First-principles data

[DFT-LDA] PbPtYLi [F-43m]: conventional cell volume = 297.0 Å³, number of atoms in the cell = 16
[r2SCAN+D3(BJ)+SOC] GaAl2InN2Sb2 [Pm]: conventional cell volume = 155.1 Å³, number of atoms in the cell = 8, volume per atom = 19.39 Å³
[PET-MAD-S 1.6 (machine-learned potential)] InCuCa2S4 [I-42m]: conventional cell volume = 412.2 Å³, number of formula units Z = 2
[r2SCAN meta-GGA] Ca2Si5N8 [Cc]: conventional cell volume = 720.6 Å³, number of atoms in the cell = 60
[DFT (PBEsol)] TiWCo4 [F-43m]: conventional cell volume (24 atoms) = 279.2 Å³
[DFT-LDA] Zr2HfS3Se3 [P3m1]: conventional cell volume (Z = 1) = 199.0 Å³
[PET-MAD-S 1.6+D3(BJ) (machine-learned potential)] BiNaO2 [P4mm]: conventional cell volume = 61.09 Å³, number of formula units Z = 1
[r2SCAN+D3(BJ)] SbSeBr [P2_1/m]: conventional cell volume (Z = 2) = 184.6 Å³, volume per atom = 30.77 Å³
[r2SCAN+rVV10] NiV3Sb5 [Pm]: conventional cell volume = 1447 Å³, number of formula units Z = 8
[r2SCAN+U] NiFeO5As [C2/c]: conventional cell volume (32 atoms) = 375.7 Å³, volume per atom = 11.74 Å³
[WC] ScK2Cl5 [P4/mmm]: conventional cell volume (8 atoms) = 245.7 Å³
[MACE-MPA-0 (machine-learned potential)] Cr2Nb2VN5 [Imm2]: conventional cell volume (20 atoms) = 190.6 Å³
[DFT (PBEsol)] GaNi3Pt4 [I4/mmm]: conventional cell volume = 210.9 Å³, number of formula units Z = 2
[PET-OMat-S (machine-learned potential)] PtCoW2 [Pmm2]: conventional cell volume (Z = 1) = 57.95 Å³
[DFT (PBEsol)] Cr5Re [Cmmm]: conventional cell volume (12 atoms) = 141.6 Å³
[r2SCAN meta-GGA] Na3PO2S2 [Fmm2]: conventional cell volume = 585.0 Å³, number of formula units Z = 4
[SevenNet-l3i5 (machine-learned potential)] Ag7InO4 [C2/m] (remark: doubtful: it relaxed to a cell whose proportions differ from the given one's by over 8%): conventional cell volume (Z = 2) = 454.0 Å³
[r2SCAN meta-GGA] Pt2NdSiGe [I4mm] (remark: doubtful: the cell isn't fully relaxed): conventional cell volume = 184.3 Å³, number of formula units Z = 2
[SOGGA11] CoAlGe [P4/nmm]: conventional cell volume = 88.64 Å³, number of atoms in the cell = 6
[PET-OMat-S (machine-learned potential)] Ni2LuSb [P6_3/mmc]: conventional cell volume (Z = 2) = 135.6 Å³
[r2SCAN meta-GGA] MnCd4SeTe4 [R3m] (remark: not the ground state): conventional cell volume (hexagonal axes) = 998.2 Å³, number of atoms in the cell = 30, volume per atom = 33.27 Å³
[DFT (PBEsol)] GaIn3S4 [I-42m]: conventional cell volume = 371.7 Å³, number of formula units Z = 2
[r2SCAN meta-GGA] Nb2Sr2NaO7 [I4/mmm]: conventional cell volume = 327.8 Å³, number of atoms in the cell = 24
[r2SCAN meta-GGA] AgLaO2 [P6_3/mmc]: conventional cell volume = 155.5 Å³, number of atoms in the cell = 8
[optB86b-vdW] HfZrMoRh [P4mm]: conventional cell volume (4 atoms) = 70.65 Å³, volume per atom = 17.66 Å³
[r2SCAN meta-GGA] ScGaIn4N6 [Pmm2]: conventional cell volume (12 atoms) = 176.3 Å³, volume per atom = 14.69 Å³
[rSCAN] SnPbSc2O6 [R-3]: conventional cell volume (hexagonal axes, Z = 3) = 423.8 Å³
[HSE06+D3] BeMgSiC2 [P3m1]: conventional cell volume (5 atoms) = 45.45 Å³, volume per atom = 9.090 Å³
[DFT (PBEsol)] zinc-blende GaP [F-43m]: conventional cell volume = 160.6 Å³, number of atoms in the cell = 8
[EAM (force field)] NiPd2Co2 [R3m]: conventional cell volume (hexagonal axes, 15 atoms) = 192.2 Å³
[r2SCAN meta-GGA] Mn3Ti2Si [P6_3/mmc]: conventional cell volume (Z = 2) = 162.0 Å³
[r2SCAN+rVV10] NiCu4P2 [R-3m]: conventional cell volume (hexagonal axes) = 520.8 Å³, number of formula units Z = 6